At the r2SCAN+rVV10 level, Tl2MnGeTe4 in I-42m shows a magnetic moment per atom of 0.00 μ_B/atom.
At the r2SCAN with HSE06 band edges level, substitutional Zr on the Sc site in O6Sc3Y in No. 11 (Wyckoff 2e, fractional coordinates (0.68, 0.25, 0.01), defect formation energy minimized over allowed chemical potentials) shows an E_form at the VBM (q = +1) of -4.09 eV and an E_form at the VBM (q = 0) of 0.14 eV.
According to r2SCAN, FePTi in No. 62 has a ρ of 5.93 g cm⁻³, a ΔE vs. competing phases of 16 meV per atom, an atomization energy per atom of 5.23 eV per atom and a N(E_F) of 0.57 per eV per atom.
At the r2SCAN+rVV10 level, (NH4)4(UO2)2(C2O4)3(SCN)2·2H2O in No. 2 shows a V_zz(U) of 108 ×10²¹ V/m², an asymmetry parameter η of the U EFG tensor of 0.08, a V_zz(S) of 18.7 ×10²¹ V/m², an asymmetry parameter η of the S EFG tensor of 0.04, a modulus of the sulfur nuclear quadrupole coupling e²Qq/h of 31.4 MHz and a highest zero-field quadrupole resonance frequency of the S nuclei of 15.7 MHz.
At the SevenNet-0+D3(BJ) (machine-learned potential) level, BaO6SrZr2 in No. 38 ((100) biaxial strain, ε = +1%) shows a total energy per atom referenced to zero strain of 2.914 meV per atom and an avg. in-plane stress (+ = tension) of 3.027 GPa.
According to PBEsol, a (010)-oriented Al5As2P2Sb surface in No. 8 (slab thickness = 8.0 Å) has a CBM depth below vacuum of 4.37 eV.
According to r2SCAN, As2NNi2Sr2 in No. 12 has an elastic constant C44 of 36.9 GPa, an elastic constant C55 of 35.8 GPa, an elastic constant C66 of 34.6 GPa, an elastic constant C15 of -4.9 GPa, an elastic constant C25 of 13.6 GPa and an elastic constant C35 of -11.2 GPa.
According to r2SCAN, Al5RhRu4 in No. 123 has an electron occupation of the 4d subshell per ruthenium atom of 7.6, a band center ε_4d − E_F of occupied Ru states of -2.13 eV, an electron occupation of the 4d subshell per rhodium atom of 8.5, a band center ε_4d − E_F of occupied Rh states of -2.87 eV, an electron occupation of the 3p subshell per aluminum atom of 2.0 and a band center ε_3p − E_F of occupied Al states of -3.79 eV.
At the r2SCAN level, Pd3RuSc10 in No. 194 shows a mean Bader charge on ruthenium atoms of -3.19 e and a mean Bader charge on palladium atoms of -2.37 e.
At the HSE06 level, B6InMnO18Sr6 in No. 2 shows a max abs(m) in Mn atomic spheres of 3.37 μ_B.
According to r2SCAN, a (001)-oriented Al4BaS7 surface in No. 31 has a surface formation energy of 0.51 J/m2.
At the PET-MAD-S 1.6 (machine-learned potential) level, TaNb2Au6 in R-3m (at 6 GPa) shows a lowest ω_opt(Γ) (< 0 if imaginary) of 47.32 cm⁻¹.
At the PBEsol level, C2Hf2Zr in No. 71 shows a lowest ω_opt(Γ) (< 0 if imaginary) of 157.3 cm⁻¹, an electron-phonon coupling parameter of 0.333 and an electron mean free path at 300 K of 7.055 nm.
According to r2SCAN, Ag3Ge3P6Sn2 in No. 217 has a highest polar LO phonon frequency of 375 cm⁻¹.
At the r2SCAN level, Ga2Ru3Zr in No. 123 shows a real part of the dielectric constant at a wavelength of 633 nm of 9.7 and an ε_2 at 633 nm of 16.
According to r2SCAN, GaPtSi in No. 216 has a reflectivity for light of wavelength 450 nm of 38 %, a reflectivity for light of wavelength 550 nm of 47 %, a reflectivity for light of wavelength 633 nm of 57 % and a reflectivity for light of wavelength 650 nm of 60 %.